formula & symmetry & theory & result \\
\hline
HgZnSe₂ & R3m & r2SCAN+rVV10 & cell volume (hexagonal axes) 306.5 Å³; number of formula units Z 3 \\
FeIn3O6 & P-6m2 & r2SCAN+U & cell volume (Z = 1) 126.5 Å³ \\